Calculated properties

SrZnOS (P63mc) by r2SCAN -> ρ 4.35 g cm⁻³, E_hull (compound itself excluded from the hull) -3 meV atom⁻¹, cohesion energy 4.32 eV per atom
cubic perovskite SrGeO3 by a calculation of effective masses (r2SCAN on HSE06's structure, without spin-orbit coupling) -> hole effective mass in the lightest direction 1.71 m_e, m_h* along the heaviest direction 1.71 m_e, density of states effective mass of holes m_dh 4.73 m_e, energy separation to the next band at the valence band maximum 0.00 eV, smallest energy separation to the next band among states near the valence band maximum 0.00 eV
tetragonal Th3Sn2 (P4/mbm) by PBE -> ΔH_f -0.53 eV per atom
orthorhombic CoB2O4 (Imm2) by r2SCAN+U -> ρ 4.08 g cm⁻³, E_hull (compound itself excluded from the hull) 39 meV atom⁻¹
β-PtO2 (Pnnm) by r2SCAN -> electronic part of the relative permittivity at the r²SCAN level 13.71
hexagonal Zr2Tl3C (P63/mmc) by r2SCAN -> magnetization M 0.00 μB/atom
As4O2S3 (P21/m) by r2SCAN+D4 -> ρ 3.58 g cm⁻³, E_hull (compound itself excluded from the hull) 47 meV atom⁻¹
orthorhombic CoCl2·2H2O (Immm) by PBE -> ρ 2.27 g cm⁻³, E_hull (compound itself excluded from the hull) 18 meV atom⁻¹, cohesion energy 3.46 eV per atom; vs expt.: CoCl2(H2O)2 (monoclinic, C2/m): density = 2.477 g/cm³